Simulation summary

At the GGA-PBEsol level, Ag$_2$CuSn (space group Pm, #6) shows a unit-cell volume of 134.5 Å³ and a number of atoms in the cell of 8.
At the r²SCAN+rVV10 level, Na$_2$MgBr$_4$ (space group Pbam, #55) shows a cell volume of 365.4 Å³, a number of formula units Z of 2 and a volume per atom of 26.10 Å³.
According to GGA-PBEsol, TiO$_2$ (space group Pmmn, #59) has a unit cell volume (6 atoms) of 69.81 Å³.
According to GGA-PBEsol, Re$_3$MoO$_{12}$ (space group Pmmm, #47) has a unit cell volume of 214.6 Å³ and a number of formula units Z of 1.
According to BLYP, Li2In2GeSe6 (space group Cc) has a volume of the unit cell of 1298 Å³ and a number of atoms in the cell of 44.
At the r²SCAN+rVV10 level, Fr$_2$SbI$_5$ (space group I4mm, #107) shows a unit cell volume of 799.2 Å³ and a number of atoms in the cell of 16.
According to PBE+D3(BJ), AgGaO2 (space group P4/mmm) has a conventional cell volume of 51.61 Å³ and a number of atoms in the cell of 4.
According to r²SCAN, beta-HgS has a conventional cell volume of 208.3 Å³ and a number of atoms in the cell of 8.
At the GGA-PBEsol level, orpiment (As$_2$S$_3$) shows a unit cell volume (20 atoms) of 442.8 Å³ and a volume per atom of 22.14 Å³.
At the BLYP level, MgHfZn (space group P4/nmm, #129) shows a unit cell volume of 119.0 Å³ and a number of formula units Z of 2.
At the GGA-PBE level, I (space group P4$_1$2$_1$2, #92) shows a unit cell volume (8 atoms) of 414.3 Å³ and a volume per atom of 51.79 Å³.
At the r²SCAN level, CuHf$_2$Bi$_3$ (space group P-4m2, #115) shows a volume of the unit cell (Z = 1) of 141.2 Å³.
According to GGA-PBEsol, BeZnTe$_2$ (space group I-42d, #122) has a volume of the unit cell (16 atoms) of 396.2 Å³ and a volume per atom of 24.76 Å³.
According to r²SCAN+rVV10, In$_2$SbTe$_2$ (space group R-3m, #166) has a unit cell volume (hexagonal axes) of 1064 Å³ and a number of atoms in the cell of 30.
At the PET-MAD-S 1.6 (machine-learned potential) level, Hf$_3$Zr$_2$TiAu$_6$ (space group Cmm2, #35) shows a cell volume (Z = 2) of 459.7 Å³.
At the GGA-PBEsol level, CoFe (space group P-3m1, #164) (remark: doubtful) shows a cell volume V of 40.94 Å³ and a number of atoms in the cell of 4.
According to GGA-PBEsol, Pb3ZnSeTe3 (space group Amm2) has a volume of the unit cell (Z = 2) of 500.7 Å³.
According to r²SCAN+rVV10, NiGaTe2 (space group I-42d) has a cell volume V of 411.2 Å³ and a number of atoms in the cell of 16.
According to HSE, Ba4SO3 (space group P-43m) has a unit cell volume (8 atoms) of 233.7 Å³.
According to r²SCAN, CaYO$_2$ (space group R-3m, #166) has a unit-cell volume (hexagonal axes, Z = 3) of 164.5 Å³.
At the r²SCAN level, Co$_3$IrAl$_4$ (space group P4/mmm, #123) shows a unit cell volume (Z = 1) of 95.44 Å³.
According to MACE-MPA-0 (machine-learned potential), Zn$_2$SSe (space group R3m, #160) has a cell volume (hexagonal axes) of 263.4 Å³ and a number of atoms in the cell of 12.
At the AFQMC level, InBr (space group Fm-3m, #225) shows a cell volume of 294.0 Å³ and a number of atoms in the cell of 8.
At the GGA-PBEsol level, MoAs (space group P-6m2, #187) shows a cell volume of 31.70 Å³ and a number of formula units Z of 1.